First-principles data

## Mg6ScLa (space group No. 123)
r²SCAN results
bandwidth of hyperbolic dispersion: 0.00 eV
average interband dielectric loss factor ε″ over the 800–2500 nm band: 36

## ZnMg2N2 (space group No. 139)
HISS results
theoretical direct gap E_g,dir: 1.816 eV

## InZnAgTe3 (space group No. 8), substitutional promethium impurity at the silver site (Pm_Ag)
r2SCAN+rVV10 with HSE06 band edges results
remark: further charges may be stable; 4f levels left out
transition level (+2/0) above E_v: 0.77 eV
transition level (+2/0) below E_c: 0.25 eV

## Cu2ScYO4 (space group No. 164)
LDA+U results
remark: doubtful
hole effective mass m_h* harmonically averaged over directions: 4.963 m0

## cubic CsF (110) with a tetragonal MgF2 (110) overlayer, coincidence cell 3
r2SCAN+rVV10 results
W_sep: 0.671 J m-2
minimum distance across the interface d_min: 1.90 Å
interfacial dipole energy: 2.71 eV

## WTiGeSi3 (space group P4/mmm)
PBEsol results
remark: without LO-TO splitting
ω_max(Γ): 381 cm-1

## CdZnS2 (space group Pmc21)
r²SCAN results
rms atomic displacement of cadmium per Cartesian direction at 0 K: 0.045 Å
rms atomic displacement of zinc per Cartesian direction at 0 K: 0.049 Å
rms atomic displacement of sulfur per Cartesian direction at 0 K: 0.051 Å

## AlGa24In7N32(110) surface (space group No. 215)
r²SCAN results
γ_surf: 1.8 J m-2

## tetragonal BaO2 (001) with an orthorhombic Ta3N5 (110) overlayer
r2SCAN+rVV10 results
W_sep: 0.77 J m-2
minimum distance across the interface d_min: 1.82 Å
interfacial dipole energy: 1.17 eV

## AgRb2As (space group No. 63)
r2SCAN+rVV10 results
density: 4.57 g/cc
energy relative to competing phases: -34 meV/atom
cohesive energy per atom: 2.43 eV atom⁻¹

## Zr4YLa3O14 (space group No. 166)
HSE06 results
theoretical energy band gap: 5.3 eV

## C15H11NO3 (space group P-1)
r2SCAN+rVV10 results
average Bader volume per C atom: 9.6 Å³
average Bader volume per H atom: 5.7 Å³
average Bader volume per O atom: 17.0 Å³
average Bader volume per N atom: 10.9 Å³

## AlZn2CsTe4 (space group No. 46)
HSEsol results
volume: 38 Å³ per atom

## Al2SrSi2(0001) surface (space group No. 164), outermost layer half a plane of Sr, subsurface Si
r²SCAN results
γ_surf: 1.1 J m-2

## zincblende InN, at 600 K
r²SCAN results
κ_L: 50 W/m-K
monoisotopic lattice thermal conductivity: 50 W/m-K
phonon thermal conductivity κ_ph in grains of size 100 nm: 24 W/m-K
lattice component of thermal diffusivity: 20 mm²/s
volumetric heat capacity at constant volume: 2.47 MJ/(m³ K)
heat-capacity-weighted anharmonic phonon linewidth as a percentage of frequency: 0.58

## Ir2S3 (space group No. 60)
r²SCAN results
formation energy: -0.5 eV atom⁻¹
measured: formation enthalpy = -234 kJ/mol